First-principles data

Compound	Symmetry	Functional	Remark	Piezoelectric strain tensor component d15 [pC/N]	Piezoelectric strain tensor component d24 [pC/N]	Piezoelectric strain tensor component d31 [pC/N]	Piezoelectric strain tensor component d32 [pC/N]	Piezoelectric strain tensor component d33 [pC/N]
RuSeS	Pmn2_1, No. 31	r²SCAN	signs depend on the cell's orientation	0.7	0.5	-0.3	0.4	-0.6
sodium platinum selenide (Na2PtSe2)	Cmc2_1, No. 36	r²SCAN	signs depend on the cell's orientation	-2.3	-2.5	-0.2	0.2	3.1